Simulation summary

* NaS2Tl (I-42d), metal: Na: r²SCAN lower limit of the electrochemical stability window vs. Na 1.97 V, Na capacity of the first reduction step 74 mAh/g, upper limit of the electrochemical stability window vs. Na 2.05 V, specific capacity for sodium removal in the first oxidation step 34 mAh/g